Simulation summary

KScZr₂O₆ (No. 121) by PBEsol => cell volume V 252.5 Å³, number of formula units Z 2